Calculations on lutetium at the calcium position in trigonal SrCa2As2 (P-3m1, trigonal) (1/12 substitution) with vdW-DF-cx yield a calculated widest DOS gap near the Fermi level EF of 1.723 eV and a calculated E_LUMO − E_HOMO of 0.000 eV. With r2SCAN, we obtain for L12 Ni3Pd an EFG Vzz (Ni) of -0.20 ×10²¹ V/m², an asymmetry parameter of the electric field gradient at Ni of 0.00, a magnitude of the Ni quadrupole coupling constant of 0.775 MHz, a frequency of the uppermost Ni NQR line of 0.387 MHz and an EFG Vzz (Pd) of 0.00 ×10²¹ V/m². Calculations on monoclinic K3Y2AcO6 (C2/m, monoclinic) with r2SCAN yield an E_hull of 31 meV per atom, an E_coh per atom of 5.52 eV per atom, a theoretical density of 4.92 g/cc and an E_form (SOC) of -2.905 eV per atom. With r2SCAN+rVV10, we obtain for tetragonal In2GaSb3 (I-4m2, tetragonal) a compression modulus of 49 GPa. Calculations on Sr3Al3NbSi2O14 (P321) with r2SCAN (remark: signs depend on the cell's orientation) yield a piezoelectric matrix element e11 (stress-charge form) of -0.44 C/m² and a piezoelectric matrix element e14 (stress-charge form) of 0.02 C/m². Calculations on rhombohedral LaRh2IrAl4 (R-3m, rhombohedral) with r2SCAN yield an interband contribution to ε2 at 0.5 eV of 42, an interband contribution to ε2 at 0.75 eV of 30, an interband contribution to ε2 at 1 eV of 35, an interband contribution to ε2 at 1.25 eV of 23, an interband contribution to ε2 at 1.5 eV of 15 and an interband contribution to ε2 at 2 eV of 12. Calculations on orthorhombic BaAu3Ga2 (Cmcm, orthorhombic) with r2SCAN yield a spectral width of the hyperbolic regime of 0.00 eV and a mean ε2 over 800–2500 nm (interband only, no Drude term) of 37. With r2SCAN+U, we obtain for rhombohedral CrMoO3 (R-3, rhombohedral) a magnetization M of 0.0 μ_B/atom. With r2SCAN, we obtain for hexagonal ZrO a first moment of the normalized zirconium partial phonon density of states of 222 1/cm and a first moment of the normalized oxygen partial phonon density of states of 441 1/cm. With r2SCAN, we obtain for orthorhombic LaNiAl3 (Pnma, orthorhombic) (remark: metallic, and in good metals electrons carry most of the heat) a ratio of bulk to shear moduli (K/G) of 1.49, a longitudinal acoustic velocity of 5.65 km/s, a vt of 3.36 km/s, a Debye-averaged speed of sound of 3.72 km/s, a ΘD of 417 K and a theoretical minimum κL of 0.98 W/(m K). With r2SCAN, we obtain for cubic CsAg (Fm-3m, cubic) a theoretical density of 3.64 g/cc, a decomposition energy (negative if stable) of 168 meV per atom and an E_coh per atom of 1.61 eV per atom. With r2SCAN+SOC, we obtain for conduction-band electrons in tetragonal SrAl4Sb2O12 (I4/m, tetragonal) a thermopower S with 1e+18 carriers/cm³ at 600 K of -479 μV/K, a thermopower S with 1e+19 carriers/cm³ at 600 K of -284 μV/K and a thermopower S with 1e+20 carriers/cm³ at 600 K of -114 μV/K. Calculations on Sr6Ir5O15 (R32) with r2SCAN shifted to the HSE06 gap yield a refractive index at 589 nm (E ⊥ c) of 2.13 and a refractive index along the c axis at 589 nm of 8.78. With r2SCAN+U and HSE06, we obtain for triclinic V5W3O20 (P1, triclinic) (remark: signs depend on the cell's orientation) a d21 of 5.6 pC/N, a d22 of -2.8 pC/N, a d23 of -4.0 pC/N, a d24 of 9.2 pC/N, a d25 of 0.3 pC/N and a d26 of -3.6 pC/N. Calculations on orthorhombic Cs3SbSe4 (Pnma, orthorhombic) with r2SCAN+rVV10 shifted to the HSE06 gap yield a long-wavelength refractive index of 2.11, a high-frequency dielectric constant ε∞ of 4.46, a refractive index at 589 nm of 2.27, a birefringence in the long-wavelength limit of 0.045, a refractive-index anisotropy at 589 nm of 0.095 and a direct absorption edge (α = 1 μm⁻¹) of 2.73 eV. With HSE06, we obtain for orthorhombic CaO3 (Aea2, orthorhombic) an average volume per atom of 12 Å3/atom.